DFT results

Calculations on antifluorite lithium sulfide in Fm-3m, no. 225 with PET-OMat-S (machine-learned potential) yield a unit cell volume (Z = 4) of 184.9 Å³.
With r2SCAN+rVV10, we obtain for NaCaYF6 in P3 a unit cell volume (Z = 1) of 107.5 Å³.